{"compound": "Nb8Al7MnO31F", "space_group": "Pm, #6", "method": "HSE06", "computed band gap [eV]": 2.27}
{"compound": "ScZr2Rh4Zn", "space_group": "R-3m", "method": "r2SCAN", "computed band gap [eV]": 0.00}
{"compound": "Cs4CdZnSn2", "space_group": "C2/m", "system": "on the lattice of Rb4CdZnSn2", "method": "LDA", "computed band gap [eV]": 0.00}
{"compound": "Zn2MgS3", "space_group": "Cc, #9", "method": "r²SCAN+rVV10", "computed band gap [eV]": 3.11}